First-principles data

## MgHf5Ru6 (space group Immm)
r²SCAN results
convex hull distance ΔE_hull: 0.0 meV/atom
cohesive energy: 6.69 eV per atom
total density of states (TDOS) at EF: 0.34 per eV per atom
unenhanced Sommerfeld coefficient γ: 9.6 mJ/(mol K²)
ρ: 12.79 g/cm^3
E_form (SOC): -0.756 eV per atom

## Co3Ni (space group Pmmn), (100) surface, t_film = 11.9 Å
PBEsol+DMFT results
Sommerfeld coefficient γ: 94.76 mJ/(mol K²)

## Pb3Sn4S8 (space group C2/m)
r2SCAN+rVV10 results
convex hull distance ΔE_hull: 76 meV/atom
cohesive energy: 3.70 eV per atom
total density of states (TDOS) at EF: 0.019 per eV per atom
unenhanced Sommerfeld coefficient γ: 0.6 mJ/(mol K²)
ρ: 5.68 g/cm^3
E_form (SOC): -0.459 eV per atom

## ordered MgIn0.5Al0.5 (space group I4/mmm)
r²SCAN results
convex hull distance ΔE_hull: 52 meV/atom
cohesive energy: 2.40 eV per atom
total density of states (TDOS) at EF: 0.36 per eV per atom
unenhanced Sommerfeld coefficient γ: 1.70 mJ/(mol K²)
ρ: 3.82 g/cm^3

## Mn4InC2As (space group P-6m2)
r²SCAN results
convex hull distance ΔE_hull: 126 meV/atom
cohesive energy: 4.24 eV per atom
total density of states (TDOS) at EF: 0.16 per eV per atom
unenhanced Sommerfeld coefficient γ: 2.96 mJ/(mol K²)
ρ: 7.42 g/cm^3

## Pd9GaSb2 (space group P4/mmm)
r²SCAN results
convex hull distance ΔE_hull: 36 meV/atom
cohesive energy: 4.15 eV per atom
total density of states (TDOS) at EF: 0.35 per eV per atom
unenhanced Sommerfeld coefficient γ: 9.8 mJ/(mol K²)
ρ: 11.21 g/cm^3
E_form (SOC): -0.412 eV per atom

## four-layer hexagonal barium ruthenate (BaRuO3)
r²SCAN results
convex hull distance ΔE_hull: 0.0 meV/atom
cohesive energy: 5.42 eV per atom
total density of states (TDOS) at EF: 0.33 per eV per atom
unenhanced Sommerfeld coefficient γ: 3.90 mJ/(mol K²)
ρ: 6.97 g/cm^3

## Mn2Fe3Al3 (space group Immm), (010) surface, t_film = 5.9 Å
PBEsol+DMFT results
Sommerfeld coefficient γ: 89.36 mJ/(mol K²)